Simulation summary

| Compound | Symmetry | System | Method | Remark | Result | measured |
|---|---|---|---|---|---|---|
| KNa2LiBr4 | Cmcm, orthorhombic | - | r2SCAN+rVV10 | - | magnitude of CQ(Na) 0.685 MHz; highest ν_NQR(Na) 0.345 MHz; main component Vzz of the EFG tensor at Li -0.011 ×10²¹ V/m²; quadrupole asymmetry parameter for lithium 0.47; magnitude of CQ(Li) 0.011 MHz; highest ν_NQR(Li) 0.006 MHz | - |
| BaS | P63/mmc, hexagonal | - | HSEsol | - | calculated band-gap energy 2.73 eV | BaS (rock salt, Fm-3m): band gap 3.8 eV (indirect) |
| YPt4In | F-43m | - | r²SCAN | - | G 58.5 GPa; elastic modulus (E) 158 GPa; ν 0.35; mass density 15 g/cm³; bulk modulus under hydrostatic loading 178 GPa; universal elastic anisotropy index 0.52 | - |
| Cs2Ba2PuO6 | C2/m, monoclinic | - | r2SCAN+U | - | saturation magnetization 0.091 T | - |
| K2TeOF4 | Cmcm | - | r2SCAN shifted to the HSE06 gap | - | RI (long-wavelength limit) 1.57; high-frequency dielectric constant 2.46; optical constant n at 589 nm 1.58; Δn(λ → ∞) 0.023; Δn(589 nm) 0.023; Abbe number 47 | - |
| HfMnCoSn | F-43m | on the lattice of TiMnCoSn | r2SCAN+rVV10 | doubtful: the run may have ended in a false, metastable or unconverged electronic or spin state | average DOS within approximately ±0.2 eV of the Fermi level 1.442 states/eV per atom; avg. Fermi velocity vF 1.797 10⁵ m/s; electron spin polarization in an energy window around EF -65.27 %; maximum site-projected spin moment 2.698 Bohr magnetons | - |
| SrCuMgF6 | P-31c, trigonal | - | r²SCAN | - | hole effective mass in the ab plane 36 m_e | - |
| CsKAuP | P21/m, monoclinic | at 4 GPa | r²SCAN | - | minimum optical phonon frequency ω_min at the Γ point (imaginary modes negative) 44.90 cm^-1 | - |